Calculated properties

crystal, space group, method, remark, result
FeIrZn6, Pmm2, HSE, not the ground state, unit cell volume (8 atoms) 112.6 Å³; volume per atom 14.08 Å³
Sb8Te9, R-3m, rev-vdW-DF2, -, unit cell volume (hexagonal axes) 1659 Å³; number of formula units Z 3; volume per atom 32.53 Å³
AgLaZn11, C2/m, r²SCAN, -, unit cell volume 418.3 Å³; number of formula units Z 2
PbSSnTe, R3m, PET-OMat-S (machine-learned potential), -, "unit cell volume (hexagonal axes, Z = 3) 359.9 Å³"